[r²SCAN+rVV10] RhRb₄GeCl₁₂ in P4/mmm, No. 123: total magnetic moment = 0.00 μB per formula unit
[DFT (r2SCAN)] Ta2VB4C in R-3m: total magnetic moment = 0.00 μB per formula unit
[DFT (LDA)] roaldite (tetrairon nitride) (remark: in its own antiferromagnetic order): total magnetic moment = 0.00 μB per formula unit
[hybrid DFT (HSE06)] Y₂Se₂S in Pmmm, No. 47: total magnetic moment = 0.00 μB per formula unit
[DFT (r2SCAN)] CaIrO₃ (calcium iridate) in Pnma, No. 62 (remark: the magnetic order is undecided): total magnetic moment = 1.0 μB per formula unit
[r²SCAN+rVV10] (HPOI3)(AsF6) in Pnma: total magnetic moment = 0.00 μB per formula unit
[DFT (r2SCAN)] BaCs₄I₆ in R3̄c, No. 167: total magnetic moment = 0.00 μB per formula unit
[r²SCAN+rVV10] Sc₂MgSiSe₆ in P1̄, No. 2: total magnetic moment = 0.00 μB per formula unit